First-principles data

Task: estimate the HSE06 + SOC result for orthorhombic PdSe2 in Pbca.
Answer: mh* in the heaviest direction 3.0 m_0, mh* (DOS) 1.2 m_0 and effective density of states at the valence band edge at 300 K 3.4e+19 cm⁻³